{"formula": "YWB4", "sg": "Cmmm", "xc": "r²SCAN", "volume of the unit cell [Å³]": 254.6, "number of formula units Z": 4}
{"formula": "AlB3N4", "sg": "Cm, monoclinic", "xc": "LDA", "volume of the unit cell [Å³]": 109.8, "number of formula units Z": 2}